Calculated properties

r2SCAN+rVV10 shifted to the HSE06 gap run on AgVP2S6 (space group P2/c) finished: theoretical E_onset − Eg = 0.12 eV, direct optical absorption onset E_onset at 10 μm⁻¹ = 1.78 eV, direct absorption coefficient at 589 nm = 8.7 per μm, limiting efficiency of a 0.5-micrometre-thick solar cell based on the direct absorption spectrum = 27.1 %
r²SCAN run on Sr3Ga2P4 (space group C2/c) finished: frequency of the highest phonon mode = 358 1/cm, highest long-wavelength LO phonon frequency ωLO = 358 1/cm, first moment of the normalized phonon density of states = 181 1/cm, Debye temperature from the mean lattice vibrational frequency = 348 K, maximum phonon gap width Δω_max = 26 1/cm, vibrational zero-point energy = 33.7 meV per atom
r²SCAN run on HfTa4Mo5 (space group P4/mmm) finished: L* = 76, CIELAB a* = 2, b* = 3, C*ab = 4
r2SCANh run on SmSbO4 (space group P21/c) finished: static dielectric constant = 14